HfIr2Cu (space group P4/mmm) by r2SCAN → elastic shear modulus 107 GPa, tensile modulus 281 GPa, Poisson's ratio ν 0.31, density 17.5 g/cm3, bulk modulus −V(∂P/∂V) 245 GPa, universal anisotropy 0.31
ZnGa2Se2S2 (space group C2) by r2SCAN → elastic shear modulus 29.6 GPa, tensile modulus 73.6 GPa, Poisson's ratio ν 0.24, density 4.48 g/cm3, bulk modulus −V(∂P/∂V) 47.8 GPa, universal anisotropy 0.88